Computed values

Formula; Symmetry; Method; Result
Nb2B3; Imm2; r²SCAN; cell volume (10 atoms) 107.4 Å³
SbSe3; P4/mmm; GGA-PBEsol; "cell volume 94.31 Å³; number of formula units Z 1"
AlB2N2P; Imm2; GGA-PBEsol; "unit cell volume 108.4 Å³; number of atoms in the cell 12; volume per atom 9.031 Å³"
PbPtF6; R-3; r²SCAN; "volume of the conventional unit cell (hexagonal axes) 315.1 Å³; number of atoms in the cell 24; volume per atom 13.13 Å³"